DFT results

EuPt2Si2 in P4/nmm | r²SCAN | mean atoms-in-molecules (AIM) charge on Eu: 1.44 e | mean atoms-in-molecules (AIM) charge on Pt: -1.58 e | mean atoms-in-molecules (AIM) charge on Si: 0.86 e
LaGaOS2 in Pca21 | r²SCAN | Ga quadrupolar coupling constant C_Q (absolute value): 38.5 MHz | highest NQR transition frequency for Ga: 19.4 MHz | EFG V_zz (O): 0.36 ×10²¹ V/m² | EFG asymmetry (O): 0.54 | O quadrupolar coupling constant C_Q (absolute value): 0.224 MHz | highest NQR transition frequency for O: 0.064 MHz
W3MoSe4Te4 in P-6m2, neutral Se_Mo, 48-atom supercell | r²SCAN+rVV10 | average outward displacement of the defect's nearest neighbors: 0.113 angstrom | maximum host-atom displacement: 0.162 angstrom
BeZn3Se3Te in Pmm2 | PET-OMAD-S (machine-learned potential) | lowest zone-center optical phonon frequency (negative if imaginary): 49.02 cm^-1
Ba3Bi2(PO4)4 in C2/c, (100) slab, outermost layer a half-occupied layer of Ba, subsurface O, from the bulk band edges | HSE | E_vac − E_CBM: 0.13 eV
Co2AgCuAl6 in P3m1, pressurized to 12 GPa | HSE | electronic DOS in a window of about ±0.2 eV centered on the Fermi energy: 0.237 states/eV per atom
KBaPSe4 in Pnma | r²SCAN+rVV10 | bulk modulus divided by modulus of rigidity: 2.27 | speed of sound (longitudinal): 2.78 km s⁻¹ | v_t: 1.47 km s⁻¹ | average acoustic velocity: 1.64 km s⁻¹ | T_D: 156 K | κ_ph,min: 0.32 W/mK
NiCu3Ga in Cmcm | r²SCAN | first-neighbor distance r(Cu–Cu): 2.44 angstrom | nearest-neighbour bond length d(Ni–Cu): 2.44 angstrom | nearest-neighbour bond length d(Ni–Ga): 2.46 angstrom